Computed values

With r2SCAN, we obtain for intermetallic Sr2Au2In in P4/mbm a R(450 nm) of 52 %, a R(550 nm) of 52 %, a R(633 nm) of 52 % and a R(650 nm) of 52 %.

With r2SCAN, we obtain for the (110) surface of In2Ta3Cl9 in C2/m an E_surf of 0.11 J/m2.

Calculations on (C12H14N2)Br2 in P-1 with HSE06 yield a calculated E_gap of 3.22 eV.

Calculations on a B_N center in Ga7BN8 in Cm (at (0.08, 0.28, 0.53) on the 4b Wyckoff position) with r2SCAN with HSE06 band edges (remark: further charges may be stable) yield a (2+/−) CTL above the VBM of 1.75 eV, a (2+/−) CTL below the CBM of 1.65 eV, a (−/2−) CTL above the VBM of 2.85 eV and a (−/2−) CTL below the CBM of 0.55 eV.

With r2SCAN, we obtain for Mo10Si5P in I422 a formation energy per atom of -0.39 eV per atom.

Calculations on MgHfCl6 (magnesium hafnium chloride) in P-31c with r2SCAN+rVV10 yield an electron effective mass mn* (density of states) of 11 m0, an effective DOS Nc (T = 300 K) of 9.2e+20 per cm³, an energy separation to the next conduction band of 0.00 eV, an effective mass (holes) of 2.2 m0, a valence band DOS mass of 4.7 m0 and an effective density of states at the valence band edge at room temperature of 2.5e+20 per cm³.

With r2SCAN, we obtain for the (310) facet of ThTcCoSi2 (thorium technetium cobalt silicide) in Cccm an E_surf of 1.81 J/m2.

Calculations on ZrSbH in P-6m2 with r2SCAN yield an interband contribution to ε2 at 3 eV of 12 and an interband contribution to ε2 at 5 eV of 13.